| Compound | Symmetry | Functional | Volume [Å³ per atom] |
|---|---|---|---|
| In8IrSc2 | P4/mmm | r²SCAN | 22.2 |
| NiHgCsCl6 | C2 | r2SCAN+U+rVV10 | 31.1 |